Computed values

Compound  Space group  Functional  Remark  Result
LiCoSO3F3  P-1  r2SCAN+U  the magnetic order is undecided  total spin moment per formula unit 3.00 μB
BaO6SbTa  P312  DFT-r2SCAN  -  magnetic moment 0.00 μB/formula unit